Computed values

## Ti7Si4N13 (space group R-3m)
r2SCAN, for the best-conducting or the mean polarisation results
energy of the lowest plasmon for the best-conducting or the mean polarisation: 1.93 eV

## LaOsGe3 (space group I4mm)
r2SCAN, for the best-conducting or the mean polarisation results
remark: above a zero of ε1 at 0.68 eV that is too damped to count
energy of the lowest plasmon for the best-conducting or the mean polarisation: 15.87 eV

## MgHf2N3 (space group Pnma)
r2SCAN, for the best-conducting or the mean polarisation results
energy of the lowest plasmon for the best-conducting or the mean polarisation: 2.38 eV

## ZrFe4Al (space group F-43m)
r2SCAN, for the best-conducting or the mean polarisation results
remark: above a zero of ε1 at 0.43 eV that is too damped to count
energy of the lowest plasmon for the best-conducting or the mean polarisation: 18.27 eV

## Sr2TiTaO6 (space group Fm-3m)
r2SCAN, for the best-conducting or the mean polarisation results
energy of the lowest plasmon for the best-conducting or the mean polarisation: 1.68 eV

## LaPdSn (space group P-62m)
r2SCAN, for the best-conducting or the mean polarisation results
remark: above a zero of ε1 at 0.41 eV that is too damped to count
energy of the lowest plasmon for the best-conducting or the mean polarisation: 12.95 eV

## HfCoSi (space group Pnma)
r2SCAN, for the best-conducting or the mean polarisation results
remark: above a zero of ε1 at 0.27 eV that is too damped to count
energy of the lowest plasmon for the best-conducting or the mean polarisation: 19.78 eV

## Mg2AlTi9N12 (space group R3m)
r2SCAN, for the best-conducting or the mean polarisation results
energy of the lowest plasmon for the best-conducting or the mean polarisation: 2.06 eV

## La3SiN (space group Pnma)
r2SCAN, for the best-conducting or the mean polarisation results
remark: above a zero of ε1 at 1.07 eV that is too damped to count
energy of the lowest plasmon for the best-conducting or the mean polarisation: 12.03 eV

## Sr2CaLaIr (space group P4/mmm)
r2SCAN, for the best-conducting or the mean polarisation results
remark: above a zero of ε1 at 1.70 eV that is too damped to count
energy of the lowest plasmon for the best-conducting or the mean polarisation: 9.55 eV